formula  symmetry  method  Sommerfeld coefficient [mJ/(mol K²)]
Ta₅Mo  P3̄m1  PBEsol+DMFT  15.540
PtNi₃SiGe  P6̄m2  PBEsol+DMFT  10.854